Sc2Au (Pnma), (100) surface | r2SCAN | surface energy 1.47 J/m2
K3OsNb2O6(BO3)2 (Ima2, no. 46) | HSE06 | magnetic moment 0.00 μB/atom
SrSi8 (01-11) surface (P-3m1, no. 164) | r2SCAN | work function 4.42 eV
Co4Ir5 (Immm), (010) surface, ending in Co2Ir over 3 Ir | r2SCAN | outer atoms move out from slab middle (Co) -0.19 Å | outer atoms move out from slab middle (Ir) -0.06 Å